Simulation summary

r2SCAN+rVV10 gives Sr2InN [Cmcm] (remark: metallic, and in good metals electrons carry most of the heat) a bulk over shear modulus of 1.56, a longitudinal sound speed of 3.93 km/s, a transverse sound speed of 2.31 km/s, a mean sound speed of 2.56 km/s, a Debye temperature of 258 K and a minimum lattice thermal conductivity of 0.55 W/(m K).
DFT-r2SCAN gives Co3Al [Fm-3m] a states at the Fermi level of 0.68 per eV per atom.
DFT-HSE06 predicts that LaSiCN [Cmce] has a theoretical band gap of 1.02 eV.
r2SCAN+rVV10 predicts that Pb5SnBr12 [C2/m] has an electrons per atom (filled shells, Pb 6s) of 2.0, a band centre from the valence band top (filled shells, Pb 6s) of -6.84 eV, an electrons per atom (filled shells, Pb 6p) of 1.4, an electrons per atom (filled shells, Sn 5s) of 2.0, a band centre from the valence band top (filled shells, Sn 5s) of -4.76 eV and an electrons per atom (filled shells, Sn 5p) of 1.4.
DFT-r2SCAN gives LiSr2CoN2 [P42/mnm] a vibrational free energy (50 K) of 50 meV/atom, a vibrational free energy (100 K) of 48 meV/atom, a vibrational free energy (200 K) of 34 meV/atom, a vibrational free energy (298 K) of 12 meV/atom, a vibrational free energy (600 K) of -95 meV/atom and a vibrational free energy (1000 K) of -295 meV/atom.
GW (G0W0@HSE06) predicts that cinnabar-type HgSe [P3221] has a theoretical band gap of 1.74 eV. As measured, HgSe (F-43m) has a band gap of 0.0 eV (zero-gap material).
r2SCAN + SOC gives holes in Cd3ZnSe4 [P-43m] a highest power factor over relaxation time (with a coefficient of at least 100 microvolt per K, 600 K) of 27 ×10¹⁰ W/(m K² s).
r2SCAN+rVV10 with HSE06 band edges gives TiAl(101) on a rutile-type GeO2(110) substrate an electron barrier of 0.47 eV.